Calculated properties

With the Bethe-Salpeter equation (on r2SCAN's bands), we obtain for zinc cyanamide (R-3m, no. 166) a total oscillator strength of the first bright exciton of 1.76 per nm³, a best-polarised oscillator strength of the first bright exciton of 2.6 per nm³ and a height of the lowest singlet exciton above the lowest triplet of 33.9 meV.